Computed values

r2SCAN gives YBO3 [Cmcm] a F_vib(50 K) of 96 meV/atom, a F_vib(100 K) of 95 meV/atom, a F_vib(200 K) of 89 meV/atom, a F_vib(298 K) of 78 meV/atom, a F_vib(600 K) of 13 meV/atom and a F_vib(1000 K) of -124 meV/atom. r2SCAN predicts that La5Ag3 [P4/mmm] has a La 5d partial density of states at the Fermi level per eV per La atom of 1.16, a La 4f partial density of states at the Fermi level per eV per La atom of 0.12 and an Ag 4d partial density of states at the Fermi level per eV per Ag atom of 0.073. PBEsol+DMFT predicts that Cr5Ir [P4/mmm] (biaxial ε∥ = -3%, (001) plane) has a largest long-lived d-shell local moment in the paramagnetic state of 0.393 Bohr magnetons, a largest instantaneous d-shell magnetic moment of 2.006 Bohr magnetons and an effective mass enhancement of 1.276. PET-MAD-S 1.6 (machine-learned potential) gives LuPo [P6_3/mmc] a formation energy of -0.78 eV per atom. r2SCAN+U+rVV10 predicts that α-MnS [Fm-3m] has a magnetic moment per atom of 0.00 μ_B/atom. r2SCAN gives the Ni2Ga (0001) surface [P6_3/mmc] (Ni termination above NiGa) a work function Φ of 4.00 eV. r2SCAN predicts that Ni6Pt2Ge [C2/m] has an electric field gradient Vzz at Ge of 7.92 ×10²¹ V/m², an asymmetry parameter of the electric field gradient at Ge of 0.58, a Ge quadrupolar coupling constant CQ (absolute value) of 37.5 MHz and a highest NQR transition frequency for Ge of 6.08 MHz. r2SCAN predicts that Hf4Fe2In5 [P2/m] has a product of resistivity and electron mean free path along the least favourable axis of 39.9 ×10⁻¹⁶ Ω m² and a transport spin polarisation of 20 %. r2SCAN gives Sc2HfIr3 [Cmmm] a number of 3d electrons per scandium atom in filled states of 1.8, a centroid of the occupied Sc 3d PDOS (EF = 0) of -3.22 eV, a number of 5d electrons per hafnium atom in filled states of 2.9, a centroid of the occupied Hf 5d PDOS (EF = 0) of -3.77 eV, a number of 5d electrons per iridium atom in filled states of 8.0 and a centroid of the occupied Ir 5d PDOS (EF = 0) of -3.41 eV. rev-vdW-DF2 predicts that Ir2CuZn [P4mm] has a mean atomic volume of 13.5 Å3/atom. r2SCAN predicts that Ti3Mo2Si3 [Amm2] has an average Bader volume of Ti of 10.1 Å^3, an average Bader volume of Mo of 17.6 Å^3 and an average Bader volume of Si of 17.5 Å^3. r2SCAN+rVV10 with HSE06 band edges gives the Cmcm LaRh(010)/Pnma Sr2Ge(001) contact (remark: this method failed a lab check: a barrier's change between two metals on one substrate) an n-type Schottky barrier of 0.47 eV and a p-type Schottky barrier of 0.31 eV.